DFT results

BEEF-vdW run on GaInNi6 in P4/mmm, no. 123 (remark: another spin order may be lower) finished: magnetic moment = 1.41 μB per formula unit